crystal, space group, method, softest optical mode frequency at q = 0 (negative if unstable) [cm^-1]
rhombohedral ZnRhF6, R-3, SevenNet-0 (machine-learned potential), 102.9
SrSn2Bi, P4/mmm, PET-MAD-S 1.6 (machine-learned potential), -37.53